{"formula": "ScPuO4", "sg": "R-3m, no. 166", "xc": "r2SCAN meta-GGA", "Js [T]": 0.50}
{"formula": "Yb2Ni7", "sg": "R-3m, no. 166", "xc": "r2SCAN meta-GGA", "Js [T]": 0.31, "DOS spin polarization at EF [%]": -76}
{"formula": "CrPd14Te", "sg": "P4/mmm, no. 123", "xc": "r2SCAN meta-GGA", "Js [T]": 0.13, "DOS spin polarization at EF [%]": 31}
{"formula": "KPu(SO4)2", "sg": "P-1, no. 2", "xc": "r2SCAN meta-GGA", "Js [T]": 0.37}
{"formula": "YCo5", "sg": "P6/mmm, no. 191", "xc": "r2SCAN meta-GGA", "Js [T]": 1.12, "measured": "saturation magnetisation = 1.095 T (CaCu5 type)"}
{"formula": "Na3Ce2VSe6", "sg": "C2/m, no. 12", "xc": "r²SCAN+rVV10", "Js [T]": 0.16, "DOS spin polarization at EF [%]": 100}
{"formula": "NbFe2Ru", "sg": "F-43m, no. 216", "xc": "r2SCAN meta-GGA", "Js [T]": 1.06, "DOS spin polarization at EF [%]": 18}
{"formula": "SrNi3(CO3)4", "sg": "R32, no. 155", "xc": "r²SCAN+U", "Js [T]": 0.11}
{"formula": "Ba2Mg5Ag5", "sg": "Pmmm, no. 47", "xc": "r2SCAN meta-GGA", "Js [T]": 0.031, "DOS spin polarization at EF [%]": 13}
{"formula": "C12H11Cl3N3Ru", "sg": "P-1", "xc": "r²SCAN+rVV10", "Js [T]": 0.034}
{"formula": "NaPbCrCl6", "sg": "P-31c", "xc": "r²SCAN+U+rVV10", "Js [T]": 0.15}
{"formula": "GeV2O6", "sg": "P-1", "xc": "r²SCAN+U", "Js [T]": 0.25}